Simulation summary

crystal  theory  local spin moment on Ce [Bohr magnetons]  lab value
cubic Laves phase cerium dialuminide  rVV10  0.74  ordered moment 0.8 μB (for Ce, approximate amplitude of sinusoidally modulated moment (spin density wave))